First-principles data

| compound | space group | case | theory | maximum dynamically screened moment of a d shell in the paramagnetic state [μ_B] | largest instantaneous d-electron local moment [μ_B] |
|---|---|---|---|---|---|
| hexagonal MoN$_{2}$ (molybdenum nitride) | #187 | -1% biaxial strain in the (0001) plane | PBEsol+DMFT | 0.000 | 1.660 |